DFT results

aluminum tungsten oxide AlWO4 (Cmmm), (111) surface, terminated by 2 O, with AlW beneath, from the bulk band edges | HSE06 | surface electron affinity 3.66 eV
manganese iron telluride MnFeTe2 (P-4m2), (001) surface, Te-terminated, with MnFe beneath, from the bulk band edges | r²SCAN+rVV10 | surface electron affinity 4.47 eV
Cd5S3Te2 (Imm2), (100) surface, 8.6 Å film | r²SCAN | surface electron affinity 3.96 eV
tantalum platinum sulfide Ta2Pt3S8 (Pbam), (110) surface, Pt-terminated, with S, S and Ta beneath, from the bulk band edges | HSE06 | surface electron affinity 4.61 eV
K3O(NO2) (I4cm), (310) surface, K-terminated, with K2O2 beneath, from the bulk band edges | HSE06 | surface electron affinity 1.50 eV
CaZnSi (P63/mmc), (11-20) surface, 10.4 Å film | HSE06 (remark: doubtful: this k-mesh is coarse for a metal) | surface electron affinity 3.52 eV
MgBeSi2P4 (I-4), (110) surface, ending in P over BeSi, from the bulk band edges | r²SCAN | surface electron affinity 4.49 eV
Tl5F3Br2 (C2/m), (010) surface, 6.4 Å film | HSE06 | surface electron affinity 2.69 eV
lithium lutetium telluride LiLuTe2 (P-3m1), (11-20) surface, thickness t = 4.2 Å | r²SCAN | surface electron affinity 3.79 eV
bismuth magnesium oxide Bi2MgO6 (P4_2/mnm), (201) surface, O-terminated, with Bi, O, O and Mg beneath, from the bulk band edges | HSE06 | surface electron affinity 6.37 eV
Li4SeO5 (001) surface (C2/c), Li-terminated, with O and Li beneath, from the bulk band edges | HSE06 | surface electron affinity 1.83 eV
Ca3PI3 (I4132), (310) surface, ending in half a plane of Ca2P2I2 over Ca, from the bulk band edges | HSE06 | surface electron affinity 2.42 eV
CuFe2InSe4 (I-42m), (112) surface, ending in CuFe2In over Se, from the bulk band edges | r²SCAN | surface electron affinity 4.02 eV
beta-BaCu2S2 (101) surface, S-terminated, with Cu beneath, from the bulk band edges | HSE06 | surface electron affinity 3.72 eV
Ag2SiTe3 (001) surface (P2_1/c), Ag-terminated, with Te beneath, from the bulk band edges | HSE06 | surface electron affinity 3.93 eV
Ge4SeS3 (103) surface (Pm), Ge-terminated, with 2 S beneath, from the bulk band edges | HSE06 | surface electron affinity 3.81 eV
barium tantalum oxide BaTa2O6 (Pbam), (110) surface, terminated by a half layer of Ba, with O beneath, from the bulk band edges | HSE06 | surface electron affinity 0.93 eV
CsNb(PO4)2 (001) surface (C2/m), terminated by a half layer of Cs, with O beneath, from the bulk band edges | HSE06 | surface electron affinity 2.41 eV
barium palladium fluoride BaPdF4 (I4/mcm), (100) surface, terminated by 2 F, with BaPd beneath, from the bulk band edges | HSE06 | surface electron affinity 3.48 eV
bismuth copper tungsten oxide BiCuW2O8 (P-1), (010) surface, terminated by a half layer of BiCu, with O beneath, from the bulk band edges | r²SCAN | surface electron affinity 2.47 eV
melilite-type Ba2CoSi2O7 (001) surface, terminated by 2 Ba, with 2 O beneath, from the bulk band edges | HSE06 | surface electron affinity -2.15 eV
Ga2SiS (110) surface (I-42d), thickness t = 7.8 Å | HSE06 | surface electron affinity 3.77 eV
K2S2O5 (010) surface (P2_1/m), thickness t = 12.3 Å | r²SCAN | surface electron affinity 2.25 eV
BaMnSbF (P4/nmm), (102) surface, ending in MnF over Sb, from the bulk band edges | HSE06 | surface electron affinity 2.36 eV
BaCa2Ge3O9 (P-1), (010) surface, ending in O over O, Ba, Ge and O, from the bulk band edges | r²SCAN | surface electron affinity 2.74 eV
SnPt3S4Se4 (Cm), atomically thin sheet, 2-layer-thick film | TASK (remark: doubtful) | surface electron affinity 4.92 eV
CuZnF4 (C2/c), (110) surface, ending in F over half a plane of Cu and F, from the bulk band edges | r²SCAN | surface electron affinity 5.40 eV
CaC4O4 (110) surface (I4_1/amd), thickness t = 4.9 Å | HISS | surface electron affinity 2.47 eV
Mg2C (Fm-3m), (111) surface, 12.5 Å film | HSE12s | surface electron affinity 1.90 eV
Be2SeTe (110) surface (I-42d), thickness t = 9.5 Å | HSE03 | surface electron affinity 3.60 eV
Y3CuSnS7 (P63), (10-10) surface, ending in half a plane of Cu over S, from the bulk band edges | HSE06 | surface electron affinity 3.93 eV
barium bismuth oxide Ba5Bi3O (I4/mcm), (101) surface, terminated by a half layer of Ba, with Bi, pattern: 1 of 2 that end so beneath, from the bulk band edges | r²SCAN+rVV10 | surface electron affinity 2.07 eV